{"formula": "Fr3YLu2S6", "sg": "C2/m", "xc": "r2SCAN+SOC", "hole mass (harmonic mean over directions) [m_e]": 0.618, "energy of mixing from FrLuS2 and FrYS2 in the R-3m structure [meV/atom]": 0.852}